Within r2SCAN+D4, the LiCaGaN₂(0 1 0) surface [P2₁/c] (10.3 Å thick) is found to have a surface energy of 1.60 J/m². Within r²SCAN, the Ti₃V₂Os₃(10-11) surface [R-3m] is found to have a surface energy of 2.90 J/m². the ZnInGeAs₃(2 0 -1) surface [Cm] was studied in r2SCAN+rVV10, where its surface energy equals 0.81 J/m². Within r2SCAN+rVV10, the ZrIrAs(1 0 0) surface [Imm2] (4.1 Å thick) (remark: doubtful: it includes the strain energy of another functional's geometry) is found to have a surface energy of 1.92 J/m². Within GGA-PBEsol, the BaB₅O₄(1 0 1) surface [Pmn2₁] (remark: may be polar) is found to have a surface energy of 1.60 J/m². Within r²SCAN, the Sn₂V₃S₆(10-11) surface [R-3] (remark: perhaps lowered by a distortion) is found to have a surface energy of 0.41 J/m². the YAl₃O₆(2 2 -1) surface [C2/c] was studied in r²SCAN, where its surface energy equals 1.29 J/m². the ThMn₂B₂(0 0 1) surface [I4/mmm] was studied in r²SCAN (remark: perhaps lowered by a distortion), where its surface energy equals 2.24 J/m².